Calculated properties

Task: estimate the PBEsol result for trigonal AgLi2LaP2 [P-3m1].
Answer: volume of the unit cell 104.4 Å³, number of formula units Z 1 and volume per atom 17.41 Å³

Task: estimate the HSE06 result for orthorhombic TaPt [Pmma].
Answer: volume of the unit cell (Z = 2) 64.37 Å³

Task: estimate the r2SCAN result for orthorhombic Co5Ga6 [Immm].
Answer: volume of the unit cell (22 atoms) 272.8 Å³

Task: estimate the r2SCAN result for CaMg2Ga2N4 [Cm].
Answer: volume of the unit cell 224.6 Å³ and number of formula units Z 2